First-principles data

| compound | space group | functional | remark | result |
|---|---|---|---|---|
| Rb2SrB3CN2 | No. 1 | r²SCAN+rVV10 | - | net moment 0.00 μB/formula unit |
| NaMn2InSe4 | No. 121 | HSE06 | - | magnetic moment 0.00 μB per formula unit |
| Tl3VBr7 | C2 | r²SCAN+U+rVV10 | - | magnetic moment per formula unit 1.05 μB |
| Ta2VMnCo2 | No. 12 | r2SCAN | doubtful; another spin order may be lower | total spin moment per formula unit 3.16 μB |
| monoclinic Sm2MoO6 | - | r²SCANh | 4f moments left out | total magnetic moment 0.00 μB/formula unit |
| Mg4Ti5NbO16 | P1 | r2SCAN | the magnetic order is undecided | magnetic moment per formula unit 0.97 μB |
| Y2Co15Al2 | R-3m | r2SCAN | - | net magnetic moment per f.u. 23.42 Bohr magnetons |
| Mo2AlGe3 | No. 1 | r2SCAN | - | magnetic moment 0.00 μB/formula unit |
| Y3Fe2Ge7 | C2/m | r2SCAN | - | magnetic moment 0.00 μB/formula unit |
| Hg2O | Cmcm | r²SCAN+rVV10 | - | total magnetic moment per formula unit 0.00 μB |
| TiMn3Ag2O8 | No. 36 | r2SCAN | another spin order may be lower | magnetic moment 11.00 μB/formula unit |
| CaMn2O4 marokite | - | r²SCAN+U | - | net magnetic moment per f.u. 0.00 Bohr magnetons |
| Co2NiRu5 | No. 139 | r²SCAN+rVV10 | another spin order may be lower | total magnetic moment per formula unit 3.49 μB |
| PrBi6Te | P4/nmm | r2SCAN | 4f moments left out | magnetic moment per formula unit 0.00 μB |
| MnFe3O5 | No. 63 | r²SCAN+U+rVV10 | - | net magnetic moment 1.00 μB per formula unit |
| CdCN2 | No. 166 | HSE06 | - | total magnetic moment 0.00 μB per formula unit |
| GaNb4S8 | F-43m | LAK | - | net magnetic moment 1.00 μB per formula unit |
| Cs2RbMnF7 | P4/mbm | r2SCAN | another spin order may be lower | magnetic moment 3.00 μB/formula unit |
| MgMn5S3Se3 | No. 156 | PBE | another spin order may be lower | net magnetic moment 25.00 μB per formula unit |
| MgAu6Sb | P4/mmm | r²SCAN+rVV10 | - | total moment μ_tot 0.00 μB per formula unit |
| hollandite TiO2 | I4/m | r2SCAN | - | magnetic moment 0.00 μB/formula unit |
| Fe6O11H4 | C2 | r²SCAN+U+rVV10 | - | magnetic moment 0.00 μB/formula unit |
| Sr2MnAs2 | No. 72 | r2SCAN | - | net magnetic moment 0.00 μB/formula unit |
| SiSe | Cmc21 | HSE06 | - | total magnetic moment per formula unit 0.00 μB |